First-principles data

compound & symmetry & system & functional & γ_el [mJ/(mol K²)] \\
\hline
ZrTiAu & Imma, No. 74 & in the unit cell of ZrTiIr & PBEsol+DMFT & 11.052 \\